First-principles data

| Compound | Space group | Theory | Result |
|---|---|---|---|
| monoclinic Zn<sub>2</sub>CdMgSe<sub>4</sub> | Pm | MACE-MPA-0+D3(BJ) (machine-learned potential) | volume of the conventional unit cell 200.6 Å³; number of atoms in the cell 8; volume per atom 25.07 Å³ |
| orthorhombic PtCoAgO<sub>4</sub> | Imma | r²SCAN+U | volume of the conventional unit cell 319.8 Å³; number of formula units Z 4 |